First-principles data

compound, space group, theory, result
Ag3VO4, I-42m, r2SCAN meta-GGA, unit-cell volume 242.7 Å³; number of atoms in the cell 16
B1 barium sulfide, -, MS2, cell volume 262.6 Å³; number of formula units Z 4
C40 CrSi2, P6222, DFT-LDA, volume of the unit cell (Z = 3) 102.6 Å³
Ag2BeGeO4, I-4, HISS+SOC, cell volume V 187.2 Å³; number of atoms in the cell 16